{"formula": "a-O66.67Si33.33", "case": "Si-site Hf, averaged over sites, E_F = E_VBM, μ_Hf from hcp Hf and μ_Si from elemental Si", "xc": "r²SCAN", "remark": "the same calculation in HSE06 failed its lab check; a learned potential made the glass; only 2 of 6 sites gave a value", "defect formation enthalpy in charge state +1 [eV]": -0.99}
{"formula": "rock-salt potassium hydride", "case": "Schottky vacancy pair", "xc": "HSE06", "formation energy for well-separated, fully charged defects [eV]": 1.77}
{"formula": "a-Hf18.18La18.18O63.64", "case": "Hf-site Mo, site average, Fermi energy at the valence-band edge, relative to body-centred cubic molybdenum and hexagonal close-packed hafnium", "xc": "r²SCAN", "remark": "the same calculation in HSE06 failed its lab check; a learned potential made the glass", "defect formation enthalpy in charge state +2 [eV]": 1.30, "defect formation enthalpy in charge state +1 [eV]": 3.07, "defect formation enthalpy in charge state 0 [eV]": 5.48, "defect formation enthalpy in charge state -1 [eV]": 8.44}
{"formula": "a-Ga40O60", "case": "Li at an interstitial site, averaged over sites, E_F = E_VBM, μ_Li from bcc Li", "xc": "r²SCAN", "remark": "the same calculation in HSE06 failed its lab check; a learned potential made the glass", "defect formation enthalpy in charge state +1 [eV]": -3.89}
{"formula": "a-Hf18.18N18.18O45.45Si18.18", "case": "Si-site Ag, site-averaged, E_F at VBM, μ from fcc Ag and elemental Si", "xc": "r²SCAN", "remark": "the same calculation in HSE06 failed its lab check in oxides; a learned potential made the glass", "defect formation enthalpy in charge state 0 [eV]": 7.79, "defect formation enthalpy in charge state -1 [eV]": 8.59, "defect formation enthalpy in charge state -2 [eV]": 10.01, "defect formation enthalpy in charge state -3 [eV]": 11.58}